At the rSCAN level, Cu$_3$Zn intermetallic (space group P$\bar{6}$m2) shows a volume of the unit cell (Z = 1) of 47.96 Å³.
At the r²SCAN+rVV10 level, FO$_7$Ta$_3$ (space group Pmma) shows a volume of the unit cell of 582.6 Å³ and a number of formula units Z of 4.
At the GGA-PBEsol level, the chromium vanadium phosphide CrVP$_2$ (space group Imm2) shows a volume of the unit cell of 99.81 Å³, a number of formula units Z of 2 and a volume per atom of 12.48 Å³.
At the r²SCAN level, rhombohedral strontium lanthanum nickel oxide SrLaNi2O6 (space group R32) shows a volume of the unit cell (hexagonal axes) of 330.0 Å³ and a number of atoms in the cell of 30.